Simulation summary

orthorhombic Y3RuZn (Fmmm)
functional: r²SCAN
second-order elastic constant C11: 145 GPa
second-order elastic constant C12: 33.5 GPa
second-order elastic constant C13: 40.4 GPa
second-order elastic constant C22: 89.6 GPa
second-order elastic constant C23: 41.3 GPa
second-order elastic constant C33: 106 GPa

PbS3O10 (Pbcn)
functional: r²SCAN
shortest S–O bond length: 1.43 Å
shortest Pb–O bond length: 2.52 Å

tetragonal GdPtSi (I41md), (100) facet, 8.2 Å slab
functional: GGA-PBEsol
density of states N(E) averaged over approximately E_F ± 0.2 eV: 0.792 states/eV per atom
electron spin polarization in an energy window around E_F: -3.98 %
largest single-site spin moment (m_max): 6.998 μ_B

monoclinic HfZr2N4 (C2/m)
functional: HSE06
calculated minimum direct energy gap: 0.98 eV
crystal density: 8.23 g/cm³
energy relative to competing phases: 20 meV atom⁻¹

LaBi3Te6 (P21/m), Zr on La's site, in the growth that favours it most
functional: r²SCAN+rVV10 with HSE06 band edges
ΔH_f (E_F = E_VBM + E_g/2): 0.91 eV

tetragonal Pt2CdZn (P4/mmm)
functional: r²SCAN
Pt 5d orbital occupancy per atom: 9.3
band center ε_5d − E_F of occupied Pt states: -3.08 eV
Cd 4d orbital occupancy per atom: 10
band center ε_4d − E_F of occupied Cd states: -9.14 eV
Zn 3d orbital occupancy per atom: 10
band center ε_3d − E_F of occupied Zn states: -7.27 eV

orthorhombic MnScAlS4 (Imma)
functional: r²SCAN
electron effective mass m_e* along the a direction: 0.47 mₑ
electron mass parallel to the b-axis: 0.58 mₑ
effective mass of electrons along the crystallographic c axis: 0.64 mₑ

Cu2Cd Laves phase (P63/mmc)
functional: r²SCAN
ħω_p (intraband, unscreened): 7.00 eV
minimum unscreened ħω_p over polarizations: 6.43 eV
energy of the lowest-lying plasmon: 10.44 eV
localised surface plasmon Q factor (−ε_1/ε_2) for 633 nm light: 2.0
solar absorptivity of the opaque material: 19 %
light transmittance τ_v of a 10 nm layer: 37 %

cubic PtSn2(110)/orthorhombic BaSiN2(010) interface
functional: r²SCAN+rVV10
remark: this method failed a lab check: work of separation
work of separation W_sep: 0.70 J/m2

triclinic ZnAu3GaSe4 (P1)
functional: r²SCAN+rVV10
calculated minimum direct energy gap: 1.00 eV

Sr2CoIr2 (Immm)
functional: r²SCAN
density of states at the Fermi level with spin-orbit coupling: 0.38 per eV per atom

orthorhombic Y3ONTe2 (Pnma), 600 K
functional: r²SCAN
cubic anharmonic force as a percentage of the harmonic force at classical thermal displacements: 22
percent of heat-carrying phonon scattering due to four-phonon processes: 12
percentage contribution of tunneling to thermal conductivity: 17

monoclinic K2CrPu3O12 (Cm)
functional: r²SCAN+U
calculated minimum direct energy gap: 0.99 eV
calculated band gap in the presence of spin-orbit coupling: 0.75 eV

tetragonal La2AsTe (P4/mmm)
functional: r²SCAN+rVV10
ε_1 at 633 nm: 6.9
Im(ε) at 633 nm: 4.6

polar orthorhombic ZrO2
functional: r²SCAN
refractive index for light polarized along the a axis: 2.218
n (E ∥ b): 2.286
n_c: 2.230
experiment: ZrO2 (phase not stated): refractive index = 2.05, refractive index = 2.05 (at 525 nm, approximate, for 500-550 nm)

Pd5SnSi (P4/mmm)
functional: r²SCAN
E_form: -0.61 eV atom⁻¹

cubic VPdNi4 (F-43m), Au replacing Pd (Au_Pd), site fraction 1/4
functional: LDA
density of states N(E) averaged over approximately E_F ± 0.4 eV: 1.002 states/eV per atom

orthorhombic CaNi5Ga2 (Immm)
functional: r²SCAN
ε_1 at 633 nm: -9.0
Im(ε) at 633 nm: 21

B8 AlP, (11-20) facet, top layer AlP, then AlP
functional: r²SCAN
electron work function: 5.75 eV

orthorhombic Sr2NbO3N (Cmcm)
functional: r²SCAN + SOC
remark: The undoped crystal's own electrons and holes change the coefficient by 10 μV/K or more up to 10¹⁸ per cm³ at 900 K, and the second set's often at heavier doping and lower temperature too. Those values hang on the gap, and on giving electrons and holes the same relaxation time. r2SCAN usually makes a gap too narrow. HSE06 gives these bands a gap of 1.52 eV
undoped Seebeck coefficient at 600 K in the density-of-states scattering model: -486 uV/K
undoped Seebeck coefficient at 900 K in the density-of-states scattering model: -362 uV/K

MgAgSb (I-4c2), Au substituting for Ag (9-fold site), 1 in 8
functional: GGA-PBEsol
density of states N(E) averaged over approximately E_F ± 0.4 eV: 0.120 states/eV per atom

orthorhombic RbBi4S6 (Cmcm)
functional: r²SCAN+rVV10
Bi 6s projected DOS at the Fermi level (states/eV per Bi atom): 0.006
Bi 6p projected DOS at the Fermi level (states/eV per Bi atom): 0.30
S 3p projected DOS at the Fermi level (states/eV per S atom): 0.054

cubic Hg4STe3 (P-43m), -0.75% equibiaxial strain in (001)
functional: GAM
strain energy: 0.473 meV atom⁻¹
average in-plane stress (σ_xx + σ_yy)/2 (tensile > 0): -0.234 GPa

cubic Tl3TaTe4 (I-43m)
functional: an independent-particle absorption spectrum (r²SCAN+rVV10, shifted to HSE06's gap)
remark: by direct transitions alone, 0.24 eV above the indirect gap
photon energy at which the absorption coefficient reaches 1 μm⁻¹: 2.19 eV